RhTa3 (Cmcm, no. 63)
functional: HSE06 hybrid DFT
density of states within about 0.2 eV of the Fermi level: 0.458 states/eV per atom

Zn2BaSi2 (I4/mmm, no. 139)
functional: BEEF-vdW
density of states within about 0.2 eV of the Fermi level: 0.194 states/eV per atom

NbHf3C2N2 (R3m, no. 160), on the lattice of Ti3NbC2N2
functional: AM05
density of states within about 0.2 eV of the Fermi level: 0.242 states/eV per atom

NbSiC2 (R3m, no. 160)
functional: TASK
density of states within about 0.2 eV of the Fermi level: 0.421 states/eV per atom
mean Fermi velocity: 3.528 10⁵ m/s